the Ga-Sn compound Ga<sub>5</sub>Sn<sub>3</sub> in P4/mmm was studied in r2SCAN, where its conventional cell volume equals 171.8 Å³, its number of formula units Z equals 1 and its volume per atom equals 21.47 Å³. Within PET-OMAD-S+D3(BJ) (machine-learned potential), Hg2GeSiP4 in I-4 is found to have a conventional cell volume of 333.4 Å³ and a number of formula units Z of 2. Within vdW-DF2, silver plumbite in C2/c is found to have a conventional cell volume of 420.7 Å³ and a number of atoms in the cell of 20. ZnAlAsSe in R3m was studied in r2SCAN, where its conventional cell volume (hexagonal axes) equals 273.5 Å³, its number of atoms in the cell equals 12 and its volume per atom equals 22.79 Å³. SiC in Pm was studied in GFN1-xTB (tight binding), where its conventional cell volume equals 91.79 Å³ and its number of atoms in the cell equals 8. calcium zinc arsenide (CaZn<sub>2</sub>As<sub>2</sub>) in P-3m1 was studied in PBE, where its conventional cell volume equals 107.0 Å³ and its number of atoms in the cell equals 5. Within PET-MAD-S 1.6 (machine-learned potential), Zn<sub>5</sub>TeS<sub>2</sub>Se<sub>2</sub> in P1 is found to have a conventional cell volume of 224.5 Å³ and a number of atoms in the cell of 10. Within PBEsol, TlLaSTe in R3m is found to have a conventional cell volume (hexagonal axes) of 383.1 Å³ and a number of formula units Z of 3. Within r²SCAN+rVV10, mercury indium telluride (Hg<sub>2</sub>In<sub>5</sub>Te<sub>2</sub>) in Cmce is found to have a conventional cell volume of 1003 Å³ and a number of formula units Z of 4. Within r²SCAN+rVV10, RuTeS in P2<sub>1</sub>/c is found to have a conventional cell volume of 227.5 Å³ and a number of formula units Z of 4. Within PBEsol, the Zr-Al-Pb-Sn compound Zr<sub>10</sub>AlPb<sub>6</sub>Sn in P-31m is found to have a conventional cell volume of 393.8 Å³ and a number of formula units Z of 1. PbGe<sub>4</sub>SeTe<sub>4</sub> in I4/mmm was studied in r2SCAN, where its conventional cell volume (20 atoms) equals 547.4 Å³ and its volume per atom equals 27.37 Å³. Within PBE+D3(BJ), zirconium titanium tin selenide (ZrTiSnSe<sub>6</sub>) in Cm is found to have a conventional cell volume of 427.8 Å³ and a number of formula units Z of 2. Within MACE-MPA-0 (machine-learned potential), palladium gallium arsenide (Pd<sub>7</sub>GaAs<sub>2</sub>) in I4/mmm is found to have a conventional cell volume of 325.7 Å³ and a number of atoms in the cell of 20. Within PBEsol, the Ba-Zn-Ga compound BaZnGa in Pnma is found to have a conventional cell volume (Z = 4) of 291.4 Å³ and a volume per atom of 24.29 Å³. Within r2SCAN, Sr<sub>2</sub>C<sub>7</sub>P in P-1 is found to have a conventional cell volume (Z = 6) of 934.2 Å³ and a volume per atom of 15.57 Å³.